With r2SCAN meta-GGA, we obtain for Zn3MoO5 (space group P1) a conventional cell volume of 853.9 Å³, a number of formula units Z of 8 and a volume per atom of 11.86 Å³.

Calculations on monoclinic PuCl4 (space group P2/c, No. 13) with r2SCAN+rVV10 yield a cell volume V (Z = 2) of 298.6 Å³.